We ran vdW-DF-cx on CaPbTe2 in P4/mmm and found that its electron effective mass is 0.13 m_e.
When O1-nickel dioxide in P$\bar{3}$m1, trigonal (+1.5% strain applied along the [0001] axis) is calculated with HSE06+D3, the electron effective mass is 0.87 m_e.
When triclinic ZnGa$_2$Te$_3$Se in P1, triclinic is calculated with r²SCAN+rVV10, the electron effective mass is 0.22 m_e.
We ran BLYP on corundum-type indium oxide in R$\bar{3}$c, rhombohedral (-3% strain applied along the [1$\bar{1}$00] axis) and found that its electron effective mass is 0.16 m_e. Measurements on unstrained In2O3 (Ia-3) find an electron mass of 0.3 m_e (crystalline).
We ran HSE06 hybrid DFT on trigonal ordered Cs$_{0.5}$Na$_{0.5}$Te$_{0.5}$Se$_{0.5}$ in P3m1, trigonal and found that its electron effective mass is 0.38 m_e.
We ran GGA-PBEsol on cubic Cu$_3$AuI$_4$ in P$\bar{4}$3m, cubic and found that its electron effective mass is 0.10 m_e.
When orthorhombic NaInSeTe in I2$_1$2$_1$2$_1$, orthorhombic is calculated with GGA-PBEsol, the electron effective mass is 0.18 m_e.
We ran GGA-PBEsol on rhombohedral Pb$_3$CdS$_4$ in R$\bar{3}$m, rhombohedral (remark: doubtful) and found that its electron effective mass is 0.24 m_e.
When tetragonal Mg$_3$SnSe$_4$ in I$\bar{4}$2m, tetragonal is calculated with r²SCAN+D3(BJ) (remark: doubtful), the electron effective mass is 0.57 m_e.
We ran r²SCAN+rVV10 on rhombohedral RaThBi$_2$ in R$\bar{3}$m, rhombohedral and found that its electron effective mass is 0.26 m_e.
We ran r2SCAN meta-GGA on rhombohedral Ba$_2$Be$_2$HfO$_6$ in R$\bar{3}$m, rhombohedral and found that its electron effective mass is 1.40 m_e.
When cubic CsKTlBi in F$\bar{4}$3m, cubic is calculated with r²SCAN+rVV10, the electron effective mass is 0.28 m_e.